{"formula": "SrLaSe2F", "sg": "P4/nmm, No. 129", "xc": "r2SCAN+SOC", "valence-band spin-splitting energy [meV]": 0.00, "k-linear spin-splitting coefficient of the valence band [eV Å]": 0.00, "SOC-induced conduction-band spin splitting [meV]": 0.00, "conduction band spin splitting parameter αc [eV Å]": 0.00}